Computed values

With DFT-HSE06, we obtain for Cd5Zn [P-6m2] a conventional cell volume of 125.8 Å³ and a number of formula units Z of 1.
Calculations on VTe2 [R3m] with rev-vdW-DF2 yield a conventional cell volume (hexagonal axes, 9 atoms) of 224.3 Å³.
Calculations on Sr5Fe2Cr3O14 [P-3m1] with PBE+U yield a conventional cell volume (Z = 1) of 328.3 Å³.
Calculations on WC-type molybdenum mononitride with WC yield a conventional cell volume (Z = 1) of 19.93 Å³.
With DFT-PBEsol, we obtain for B1 hafnium nitride a conventional cell volume (Z = 4) of 90.54 Å³.
With DFT-r2SCAN, we obtain for SrAu<sub>5</sub> [No. 191] a conventional cell volume (6 atoms) of 128.2 Å³.
With DFT-HSE06, we obtain for Fe<sub>2</sub>MoO<sub>6</sub> [No. 36] a conventional cell volume (36 atoms) of 536.0 Å³.
With PET-OMat-S (machine-learned potential), we obtain for TaRhAgCu [No. 216] a conventional cell volume (16 atoms) of 247.1 Å³ and a volume per atom of 15.45 Å³.
Calculations on Cu<sub>2</sub>Ag<sub>5</sub> [No. 12] with PET-OMat-S (machine-learned potential) yield a conventional cell volume (Z = 2) of 226.3 Å³.
With DFT-r2SCAN, we obtain for KLiNb<sub>2</sub>O<sub>6</sub> [No. 146] a conventional cell volume (hexagonal axes) of 376.5 Å³, a number of formula units Z of 3 and a volume per atom of 12.55 Å³.
Calculations on Sc<sub>2</sub>MoOs<sub>3</sub> [No. 164] with r2SCAN+rVV10 yield a conventional cell volume of 94.02 Å³ and a number of formula units Z of 1.
Calculations on LiCl [P63mc] with DFT-r2SCAN yield a conventional cell volume of 82.24 Å³ and a number of atoms in the cell of 4.
Calculations on Cr<sub>2</sub>Ni<sub>3</sub>B<sub>6</sub> [No. 38] with DFT-PBE yield a conventional cell volume of 174.9 Å³ and a number of atoms in the cell of 22.
Calculations on BaICl [Pnma] with r2SCAN+rVV10 yield a conventional cell volume (12 atoms) of 411.5 Å³ and a volume per atom of 34.29 Å³.
Calculations on YAl<sub>3</sub>N<sub>4</sub> [No. 160] with PET-MAD-S 1.6+D3(BJ) (machine-learned potential) yield a conventional cell volume (hexagonal axes, Z = 3) of 289.9 Å³.
With DFT-PBE, we obtain for Ge<sub>2</sub>Si [No. 156] a conventional cell volume (12 atoms) of 271.6 Å³ and a volume per atom of 22.63 Å³.
With DFT (LDA), we obtain for lonsdaleite (carbon) [No. 194] a conventional cell volume of 22.21 Å³ and a number of atoms in the cell of 4.
With DFT-PBEsol, we obtain for TaTe<sub>4</sub> (tantalum tetratelluride) [No. 124] a conventional cell volume (Z = 2) of 287.8 Å³.
With vdW-DF-cx, we obtain for Sb(SeO3)F3 [R-3m] a conventional cell volume (hexagonal axes) of 786.7 Å³ and a number of atoms in the cell of 48.
Calculations on Cd<sub>7</sub>S<sub>2</sub>Se<sub>2</sub>Te<sub>3</sub> [No. 166] with MACE-MPA-0 (machine-learned potential) yield a conventional cell volume (hexagonal axes, Z = 3) of 1050 Å³.
Calculations on delafossite AgRhO<sub>2</sub> with DFT-r2SCAN yield a conventional cell volume (hexagonal axes) of 153.5 Å³ and a number of formula units Z of 3.
Calculations on Mg3ZnO4 [Pm-3m] with SevenNet-l3i5 (machine-learned potential) yield a conventional cell volume of 78.33 Å³, a number of formula units Z of 1 and a volume per atom of 9.791 Å³.
With DFT-r2SCAN, we obtain for TiRh [No. 123] a conventional cell volume (Z = 1) of 29.44 Å³.
Calculations on Ti3Pd3GeSi2 [Imm2] with DFT-PBEsol yield a conventional cell volume (18 atoms) of 298.0 Å³.
With r2SCAN+rVV10, we obtain for AmI3 [Cmcm] a conventional cell volume (16 atoms) of 598.9 Å³ and a volume per atom of 37.43 Å³.
Calculations on Bi<sub>4</sub>GeTe<sub>7</sub> [No. 164] with r2SCAN+rVV10 yield a conventional cell volume of 402.1 Å³ and a number of formula units Z of 1.
Calculations on Pt3S2Se4 [C2/m] with PET-OMAD-S+D3(BJ) (machine-learned potential) yield a conventional cell volume of 321.4 Å³, a number of atoms in the cell of 18 and a volume per atom of 17.85 Å³.
With r2SCANh, we obtain for ThCr2Si2-type BaPd<sub>2</sub>As<sub>2</sub> a conventional cell volume (10 atoms) of 209.9 Å³.
With DFT-PBEsol, we obtain for Sc4Se3N [Pm-3m] a conventional cell volume of 141.0 Å³ and a number of formula units Z of 1.
Calculations on RuNiPt<sub>2</sub> [No. 123] with RPBE yield a conventional cell volume (4 atoms) of 58.38 Å³.
Calculations on Ag<sub>5</sub>CuSn<sub>2</sub> [No. 6] with DFT-PBEsol yield a conventional cell volume (Z = 1) of 139.9 Å³.
With PET-OMat-S+D3(BJ) (machine-learned potential), we obtain for Li2ZnIn2Se4S [Cm] a conventional cell volume (Z = 2) of 483.9 Å³.